| crystal | symmetry | lab value | functional | remark | formation energy [eV atom⁻¹] |
|---|---|---|---|---|---|
| CaHfO₃ | I4/mcm, No. 140 | CaHfO3 (Pnma): formation enthalpy -433 kcal/mol (298 K) | DFT-r2SCAN | - | -3.59 |
| TiAl₃N₄ | Pm3̄m, No. 221 | - | RPA@r2SCAN | - | -1.37 |
| Cd₈Al | I4/mmm, No. 139 | - | DFT-HSE06 | - | 0.05 |
| Ni₈Au | I4/mmm, No. 139 | - | DFT-HSE06 | doubtful: the cell isn't fully relaxed | -0.09 |
| Cs₂TlBiF₆ | Fm3̄m, No. 225 | - | DFT-r2SCAN | - | -2.60 |
| PtAgCuAl₅ | P3m1, No. 156 | - | DFT-HSE06 | doubtful: it includes the strain energy of another functional's geometry | -0.36 |
| K₂PbCoO₄ | I4̄, No. 82 | - | r2SCAN+U | - | -1.38 |
| YbCd₆ | I23, No. 197 | - | r2SCAN+rVV10, corrected for spin-orbit coupling | - | -0.23 |
| VMo | Fd-3m | - | PET-OMAD-S (machine-learned potential) | - | -0.12 |
| BaInSnH | P3m1, No. 156 | - | DFT-HSE06 | - | -0.54 |
| Cs2NaEuCl6 | Fm-3m | - | r2SCAN+rVV10 | - | -2.38 |
| Zr₃V₂Se₁₀ | C2/m, No. 12 | - | PET-OMat-S (machine-learned potential) | doubtful: it includes the strain energy of another functional's geometry | -1.04 |